Computed values

We ran DFT-r2SCAN on Sc2RuPt (No. 123) and found that its energy above the convex hull is 0.0 meV/atom, its cohesion energy is 6.05 eV per atom, its DOS at EF is 0.27 per eV per atom, its unrenormalized Sommerfeld coefficient γ0 is 2.60 mJ/(mol K²), its ρ is 9.50 g/cm³ and its ΔHf (incl. SOC) is -1.026 eV per atom.

We ran DFT-r2SCAN on Ti5Co4Cu (P4/mmm) and found that its energy above the convex hull is 22 meV/atom, its cohesion energy is 4.95 eV per atom, its DOS at EF is 0.61 per eV per atom, its unrenormalized Sommerfeld coefficient γ0 is 14.5 mJ/(mol K²) and its ρ is 6.60 g/cm³.

We ran DFT-r2SCAN on Sr6IrAu2 (No. 58) and found that its energy above the convex hull is 36 meV/atom, its cohesion energy is 3.19 eV per atom, its DOS at EF is 0.55 per eV per atom, its unrenormalized Sommerfeld coefficient γ0 is 11.61 mJ/(mol K²), its ρ is 5.10 g/cm³ and its ΔHf (incl. SOC) is -0.426 eV per atom.

When Ca2Pd4Ga3Ge (No. 115) is calculated with DFT-r2SCAN, the energy above the convex hull is 44 meV/atom, the cohesion energy is 4.03 eV per atom, the DOS at EF is 0.53 per eV per atom, the unrenormalized Sommerfeld coefficient γ0 is 12.5 mJ/(mol K²) and the ρ is 6.97 g/cm³.

We ran DFT-r2SCAN on PdGaGe (F-43m) and found that its energy above the convex hull is 121 meV/atom, its cohesion energy is 3.92 eV per atom, its DOS at EF is 0.30 per eV per atom, its unrenormalized Sommerfeld coefficient γ0 is 2.13 mJ/(mol K²) and its ρ is 7.83 g/cm³.

When CaLa3Ga4 (No. 123) is calculated with DFT-r2SCAN, the energy above the convex hull is 89 meV/atom, the cohesion energy is 3.74 eV per atom, the DOS at EF is 0.66 per eV per atom, the unrenormalized Sommerfeld coefficient γ0 is 12.56 mJ/(mol K²) and the ρ is 5.80 g/cm³.

We ran r²SCAN+rVV10 on BiPd2F8 (No. 12) and found that its energy above the convex hull is 118 meV/atom, its cohesion energy is 3.47 eV per atom, its DOS at EF is 0.10 per eV per atom, its unrenormalized Sommerfeld coefficient γ0 is 2.8 mJ/(mol K²), its ρ is 6.01 g/cm³ and its ΔHf (incl. SOC) is -1.739 eV per atom.

We ran r²SCAN+rVV10 on CsPtUSe3 (Cmcm) and found that its energy above the convex hull is 28 meV/atom, its cohesion energy is 4.75 eV per atom, its DOS at EF is 0.41 per eV per atom, its unrenormalized Sommerfeld coefficient γ0 is 5.88 mJ/(mol K²), its ρ is 7.88 g/cm³ and its ΔHf (incl. SOC) is -1.248 eV per atom.

When Ca2Ir4ZnP3 (No. 115) is calculated with DFT-r2SCAN, the energy above the convex hull is 58 meV/atom, the cohesion energy is 5.28 eV per atom, the DOS at EF is 0.28 per eV per atom, the unrenormalized Sommerfeld coefficient γ0 is 6.6 mJ/(mol K²), the ρ is 10.29 g/cm³ and the ΔHf (incl. SOC) is -0.831 eV per atom.

When Ca2MgPd3Ga4 (P-4m2) is calculated with DFT-r2SCAN, the energy above the convex hull is 67 meV/atom, the cohesion energy is 3.60 eV per atom, the DOS at EF is 0.52 per eV per atom, the unrenormalized Sommerfeld coefficient γ0 is 12.1 mJ/(mol K²) and the ρ is 6.03 g/cm³.

When Ba2RhZnN (No. 11) is calculated with r²SCAN+rVV10, the energy above the convex hull is 92 meV/atom, the cohesion energy is 3.82 eV per atom, the DOS at EF is 0.21 per eV per atom, the unrenormalized Sommerfeld coefficient γ0 is 2.45 mJ/(mol K²) and the ρ is 5.89 g/cm³.

When Ta2VW (Fm-3m) is calculated with DFT-r2SCAN, the energy above the convex hull is 52 meV/atom, the cohesion energy is 7.21 eV per atom, the DOS at EF is 0.72 per eV per atom, the unrenormalized Sommerfeld coefficient γ0 is 6.76 mJ/(mol K²), the ρ is 14.92 g/cm³ and the ΔHf (incl. SOC) is -0.073 eV per atom.